First-principles data

Formula & Symmetry & Method & Remark & Result \\
\hline
CaYSe2 & R-3m & SevenNet-l3i5 (machine-learned potential) & - & unit cell volume (hexagonal axes) 301.0 Å³; number of formula units Z 3 \\
HfScLaBaO6 & R3 & r²SCAN & - & volume of the conventional unit cell (hexagonal axes) 455.3 Å³; number of atoms in the cell 30 \\
BaSe2O & P-42_1m & MACE-MPA-0 (machine-learned potential) & - & conventional cell volume (8 atoms) 215.7 Å³ \\
γ-CuI & - & GFN1-xTB (tight binding) & - & conventional cell volume (Z = 4) 237.5 Å³; volume per atom 29.68 Å³ \\
AlGaIn2N4 & R3m & GGA-PBEsol & - & volume of the unit cell (hexagonal axes, 24 atoms) 315.7 Å³ \\
KSb5O12 & R3m & r²SCAN & - & volume of the unit cell (hexagonal axes, Z = 3) 826.2 Å³ \\
MnF2 & P-3m1 & r2SCAN+rVV10 & - & unit-cell volume (Z = 1) 38.52 Å³ \\
Y3CF3 & R-3 & r²SCAN & - & conventional cell volume (hexagonal axes, 42 atoms) 670.3 Å³ \\
SnSrAs & P4/nmm & r2SCAN+rVV10 & - & unit cell volume (6 atoms) 178.6 Å³; volume per atom 29.76 Å³ \\
GaAl3As4O16 & I-4 & r²SCAN & - & unit cell volume 780.5 Å³; number of atoms in the cell 48; volume per atom 16.26 Å³ \\
ZnMgTe2 & R3m & GGA-PBEsol & - & unit-cell volume (hexagonal axes) 367.5 Å³; number of formula units Z 3; volume per atom 30.62 Å³ \\
full-Heusler SnHfNi2 & Fm-3m & r²SCAN & - & unit cell volume 241.4 Å³; number of atoms in the cell 16 \\
Sc6RhSe2 & P-62m & r²SCAN & - & unit cell volume 180.0 Å³; number of atoms in the cell 9; volume per atom 20.00 Å³ \\
MnTl2F8 & P-1 & r2SCAN+U & - & cell volume 155.1 Å³; number of formula units Z 1; volume per atom 14.10 Å³ \\
GaHfRh2 & Fm-3m & r²SCAN & - & unit cell volume (Z = 4) 245.3 Å³ \\
alpha-Zr & - & WC & - & volume of the conventional unit cell (2 atoms) 45.12 Å³ \\
Al2LaSi2 & P-3m1 & PET-OMAD-S (machine-learned potential) & - & unit cell volume 105.1 Å³; number of atoms in the cell 5 \\
BaSiN2O8 & C2/m & r²SCAN & - & volume of the unit cell (24 atoms) 257.9 Å³ \\
BaCl2 & P-62m & r²SCAN & - & cell volume (Z = 3) 264.9 Å³; volume per atom 29.43 Å³ \\
Ni & I4/mmm & EAM (force field) & - & cell volume V (2 atoms) 22.32 Å³ \\
TaAgK2S4 & Fddd & r2SCAN+rVV10 & - & unit cell volume 1729 Å³; number of atoms in the cell 64 \\
CuAcF6 & R-3m & r²SCAN & not the ground state & cell volume V (hexagonal axes) 303.8 Å³; number of atoms in the cell 24 \\
AuKTe & Pmma & r2SCAN+rVV10 & - & cell volume (Z = 2) 197.0 Å³; volume per atom 32.83 Å³ \\
NiTc & P4/mmm & MACE-MPA-0 (machine-learned potential) & - & unit cell volume (Z = 1) 25.29 Å³ \\